r2SCAN+rVV10 predicts that TlCaSbI6 (space group P312) has an atomic volume of 43.5 Å3/atom.